[EAM (force field)] C14 Laves phase TiFe2 (space group P63/mmc): cell volume = 159.2 Å³, number of atoms in the cell = 12, volume per atom = 13.27 Å³